First-principles data

Formula & Symmetry & Method & Result \\
\hline
NdPdAs & P6$_{3}$/mmc & DFT-r2SCAN & energy above the hull (EAH) 0.0 meV/atom; density of states at the Fermi energy 0.28 per eV per atom; unrenormalised electronic heat capacity coefficient 1.95 mJ/(mol K²); mass per unit volume 8.39 g/cc \\
V5CrGa2 & P-4m2 & DFT-r2SCAN & energy above the hull (EAH) 33 meV/atom; E$_{coh}$ 4.28 eV/atom; density of states at the Fermi energy 0.69 per eV per atom; unrenormalised electronic heat capacity coefficient 12.88 mJ/(mol K²); mass per unit volume 6.67 g/cc \\